{"formula": "CaYNiTaO₆", "sg": "P2₁, No. 4", "xc": "r2SCAN+U", "volume of the conventional unit cell [Å³]": 234.4, "number of formula units Z": 2, "volume per atom [Å³]": 11.72}
{"formula": "CaMgAu2Zn2", "sg": "P-3m1", "xc": "r2SCAN", "volume of the conventional unit cell (6 atoms) [Å³]": 117.1, "volume per atom [Å³]": 19.51}
{"formula": "Gd₂Ru₃Fe₃Si₄", "sg": "P2/m, No. 10", "xc": "PBEsol", "remark": "doubtful", "volume of the conventional unit cell (12 atoms) [Å³]": 177.1, "volume per atom [Å³]": 14.76}
{"formula": "Lu₂BiThO₄", "sg": "P4/mmm, No. 123", "xc": "r2SCAN", "volume of the conventional unit cell [Å³]": 140.5, "number of atoms in the cell": 8}
{"formula": "ZrSSe", "sg": "Cm", "xc": "PET-OMat-S (machine-learned potential)", "volume of the conventional unit cell (Z = 8) [Å³]": 606.5}
{"formula": "PbCu₂GeO₄", "sg": "I222, No. 23", "xc": "MACE-MPA-0 (machine-learned potential)", "volume of the conventional unit cell (16 atoms) [Å³]": 220.5, "volume per atom [Å³]": 13.78}
{"formula": "Sc₂GeTe₄", "sg": "C2/m, No. 12", "xc": "r2SCANh", "volume of the conventional unit cell (Z = 2) [Å³]": 419.6}
{"formula": "NaCuZnGa₃", "sg": "C2/m, No. 12", "xc": "r2SCAN", "volume of the conventional unit cell (Z = 4) [Å³]": 426.7}
{"formula": "Nb₃Hg", "sg": "Pm-3n, No. 223", "xc": "PBEsol", "volume of the conventional unit cell (Z = 2) [Å³]": 143.1, "volume per atom [Å³]": 17.89}
{"formula": "Sr₂VS₄", "sg": "P2₁/m, No. 11", "xc": "r2SCAN+rVV10", "volume of the conventional unit cell (Z = 2) [Å³]": 345.0}
{"formula": "Rb8Ce2GdTaS12", "sg": "C2", "xc": "r2SCAN+rVV10", "volume of the conventional unit cell (Z = 2) [Å³]": 1383, "volume per atom [Å³]": 28.81}
{"formula": "C14 TaCr₂", "xc": "r2SCAN", "volume of the conventional unit cell [Å³]": 164.2, "number of atoms in the cell": 12}